At the r²SCAN level, TaVFe6 [P4/mmm] shows a V/N of 12.5 Å3/atom. At the r²SCAN level, CaZnGeO₄ [No. 82] shows a V/N of 13.1 Å3/atom.